DFT results

Compound	Symmetry	Theory	Result
rhombohedral CaMn4S8	R-3m, No. 166	r2SCAN	product of resistivity and electron mean free path along the least favourable axis 78.1 ×10⁻¹⁶ Ω m²; spin polarisation of the current 36 %
CaRuSi3	I4mm	r2SCAN	product of resistivity and electron mean free path along the least favourable axis 19.1 ×10⁻¹⁶ Ω m²
hexagonal Cr5Ge3C	P63/mcm, No. 193	r2SCAN	product of resistivity and electron mean free path along the least favourable axis 28.9 ×10⁻¹⁶ Ω m²; spin polarisation of the current 45 %
tetragonal Ti2RhAu	P4/mmm, No. 123	r2SCAN	product of resistivity and electron mean free path along the least favourable axis 22.0 ×10⁻¹⁶ Ω m²
tetragonal ordered HfCoIrGa0.5Al0.5	P-4m2, No. 115	r2SCAN	product of resistivity and electron mean free path along the least favourable axis 22.3 ×10⁻¹⁶ Ω m²
Sr3Rh2Sb3	Cmcm	r2SCAN+rVV10	product of resistivity and electron mean free path along the least favourable axis 40.5 ×10⁻¹⁶ Ω m²
Ca5Ag2Ga	I4/mcm	r2SCAN	product of resistivity and electron mean free path along the least favourable axis 29.0 ×10⁻¹⁶ Ω m²
Sr2Au6ZnSn	C2/m	r2SCAN	product of resistivity and electron mean free path along the least favourable axis 36.9 ×10⁻¹⁶ Ω m²
monoclinic Sc3Ag4Ga2	C2/m, No. 12	r2SCAN	product of resistivity and electron mean free path along the least favourable axis 21.0 ×10⁻¹⁶ Ω m²
monoclinic NiGeTe4	P2/m, No. 10	r2SCAN+rVV10	product of resistivity and electron mean free path along the least favourable axis 19.3 ×10⁻¹⁶ Ω m²
Y3Ru2Ge3	Cmcm	r2SCAN	product of resistivity and electron mean free path along the least favourable axis 50.4 ×10⁻¹⁶ Ω m²
tetragonal Y2Pd4ZnSi3	P-4m2, No. 115	r2SCAN	product of resistivity and electron mean free path along the least favourable axis 22.9 ×10⁻¹⁶ Ω m²